compound  symmetry  method  result
Sb₂SeBr  R3̄m  r2SCAN+D4  unit cell volume (hexagonal axes) 759.1 Å³; number of formula units Z 6
NbRbI₂Cl₄  P1̄  GGA-PBEsol  cell volume V (8 atoms) 263.0 Å³
MoCaSr₂O₆  R3  r²SCAN  unit-cell volume (hexagonal axes) 440.1 Å³; number of atoms in the cell 30
CdBiFrCl₆  P312  r2SCAN+rVV10  volume of the conventional unit cell (Z = 1) 325.5 Å³; volume per atom 36.17 Å³